DFT results

Task: estimate the DFT-r2SCAN result for Sc2Zr2BiSb in I4mm, tetragonal.
Answer: plasma frequency 3.28 eV, square root of the mean-square Fermi velocity 3.05 ×10⁵ m/s, ρλ 15.3 ×10⁻¹⁶ Ω m², plasma frequency along the direction where it is lowest 2.46 eV, maximum plasma energy ħω_p 3.63 eV and ρ0λ along the best axis 12.3 ×10⁻¹⁶ Ω m²

Task: estimate the DFT-r2SCAN result for URh6Pb in P4/mmm, tetragonal.
Answer: plasma frequency 4.15 eV, square root of the mean-square Fermi velocity 3.71 ×10⁵ m/s, ρλ 11.0 ×10⁻¹⁶ Ω m², plasma frequency along the direction where it is lowest 4.14 eV, maximum plasma energy ħω_p 4.15 eV and ρ0λ along the best axis 11.0 ×10⁻¹⁶ Ω m²

Q: What does DFT-r2SCAN give for Y2RuAu in P4/mmm?
A: The plasma frequency is 5.66 eV, the square root of the mean-square Fermi velocity is 7.26 ×10⁵ m/s, the ρλ is 11.5 ×10⁻¹⁶ Ω m², the plasma frequency along the direction where it is lowest is 5.36 eV, the maximum plasma energy ħω_p is 5.80 eV and the ρ0λ along the best axis is 10.8 ×10⁻¹⁶ Ω m².

Q: What does DFT-r2SCAN give for NiPd2Sb6 in P-31m, trigonal?
A: The plasma frequency is 3.81 eV, the square root of the mean-square Fermi velocity is 5.92 ×10⁵ m/s, the ρλ is 21.5 ×10⁻¹⁶ Ω m², the plasma frequency along the direction where it is lowest is 3.67 eV, the maximum plasma energy ħω_p is 4.06 eV and the ρ0λ along the best axis is 19.4 ×10⁻¹⁶ Ω m².

Task: estimate the DFT-r2SCAN result for Y2Zr in C2/m, monoclinic.
Answer: plasma frequency 2.10 eV, square root of the mean-square Fermi velocity 2.47 ×10⁵ m/s, ρλ 29.1 ×10⁻¹⁶ Ω m², plasma frequency along the direction where it is lowest 1.12 eV, maximum plasma energy ħω_p 3.00 eV and ρ0λ along the best axis 14.7 ×10⁻¹⁶ Ω m²

Q: What does DFT-r2SCAN give for Fe5Co3 in Cmmm?
A: The plasma frequency is 5.87 eV, the square root of the mean-square Fermi velocity is 7.55 ×10⁵ m/s, the ρλ is 14.0 ×10⁻¹⁶ Ω m², the plasma frequency along the direction where it is lowest is 5.77 eV, the maximum plasma energy ħω_p is 6.04 eV and the ρ0λ along the best axis is 13.3 ×10⁻¹⁶ Ω m².

Q: What does DFT-r2SCAN give for Y2Rh3Al5 in Cmc21?
A: The plasma frequency is 3.24 eV, the square root of the mean-square Fermi velocity is 3.87 ×10⁵ m/s, the ρλ is 19.1 ×10⁻¹⁶ Ω m², the plasma frequency along the direction where it is lowest is 1.92 eV, the maximum plasma energy ħω_p is 4.49 eV and the ρ0λ along the best axis is 10.5 ×10⁻¹⁶ Ω m².

Q: What does DFT-r2SCAN give for Mg2Ni3Al9 in C2/c?
A: The plasma frequency is 3.22 eV, the square root of the mean-square Fermi velocity is 5.38 ×10⁵ m/s, the ρλ is 27.4 ×10⁻¹⁶ Ω m², the plasma frequency along the direction where it is lowest is 2.69 eV, the maximum plasma energy ħω_p is 3.63 eV and the ρ0λ along the best axis is 21.0 ×10⁻¹⁶ Ω m².